compound  space group  method  result
Ba14Rh3Ag6  P3m1  DFT (r2SCAN)  hull distance 51 meV per atom; energy of cohesion 2.89 eV per atom; DOS(EF) 0.65 per eV per atom; unrenormalised electronic heat capacity coefficient 35.2 mJ/(mol K²); crystallographic density Dx 5.10 g/cc
monoclinic Mg2UNb3N6  C2/m  DFT (r2SCAN)  hull distance 48 meV per atom; energy of cohesion 6.09 eV per atom; DOS(EF) 0.10 per eV per atom; unrenormalised electronic heat capacity coefficient 2.8 mJ/(mol K²); crystallographic density Dx 8.05 g/cc; E_form (SOC) -1.361 eV per atom
monoclinic MgTa5C6  C2/m  DFT (r2SCAN)  hull distance 0.0 meV per atom; energy of cohesion 7.84 eV per atom; DOS(EF) 0.22 per eV per atom; unrenormalised electronic heat capacity coefficient 6.4 mJ/(mol K²); crystallographic density Dx 12.5 g/cc; E_form (SOC) -0.572 eV per atom
monoclinic Sc8C2N3  C2/m  DFT (r2SCAN)  hull distance 23 meV per atom; energy of cohesion 6.02 eV per atom; DOS(EF) 0.31 per eV per atom; unrenormalised electronic heat capacity coefficient 9.5 mJ/(mol K²); crystallographic density Dx 3.61 g/cc
ScFe2CP  Cmcm  DFT (r2SCAN)  hull distance 72 meV per atom; energy of cohesion 5.48 eV per atom; DOS(EF) 0.25 per eV per atom; unrenormalised electronic heat capacity coefficient 2.95 mJ/(mol K²); crystallographic density Dx 5.49 g/cc
LaCoGa3  I4mm  DFT (r2SCAN)  hull distance 66 meV per atom; energy of cohesion 3.94 eV per atom; DOS(EF) 0.32 per eV per atom; unrenormalised electronic heat capacity coefficient 3.80 mJ/(mol K²); crystallographic density Dx 7.13 g/cc
orthorhombic ScMnB4  Pbam  DFT (r2SCAN)  hull distance 0.0 meV per atom; energy of cohesion 6.05 eV per atom; DOS(EF) 0.25 per eV per atom; unrenormalised electronic heat capacity coefficient 3.60 mJ/(mol K²); crystallographic density Dx 4.51 g/cc
tetragonal Y2InAlC  P4/mmm  DFT (r2SCAN)  hull distance 60 meV per atom; energy of cohesion 4.90 eV per atom; DOS(EF) 0.22 per eV per atom; unrenormalised electronic heat capacity coefficient 2.55 mJ/(mol K²); crystallographic density Dx 5.42 g/cc
orthorhombic Ba2Pd5Si4  Cmce  DFT (r2SCAN)  hull distance 0.0 meV per atom; energy of cohesion 4.69 eV per atom; DOS(EF) 0.36 per eV per atom; unrenormalised electronic heat capacity coefficient 9.3 mJ/(mol K²); crystallographic density Dx 6.92 g/cc
tetragonal BaAc2Mn2O7  I4/mmm  r²SCAN+U  hull distance 1 meV per atom; DOS(EF) 0.08 per eV per atom; unrenormalised electronic heat capacity coefficient 2.4 mJ/(mol K²); crystallographic density Dx 8.01 g/cc; E_form (SOC) -2.995 eV per atom
CsGaH  C2/m  r²SCAN+rVV10  hull distance 56 meV per atom; energy of cohesion 2.30 eV per atom; DOS(EF) 0.06 per eV per atom; unrenormalised electronic heat capacity coefficient 0.39 mJ/(mol K²); crystallographic density Dx 4.17 g/cc
tetragonal MgNiAs  P4/nmm  DFT (r2SCAN)  hull distance 10 meV per atom; energy of cohesion 3.59 eV per atom; DOS(EF) 0.51 per eV per atom; unrenormalised electronic heat capacity coefficient 3.60 mJ/(mol K²); crystallographic density Dx 5.68 g/cc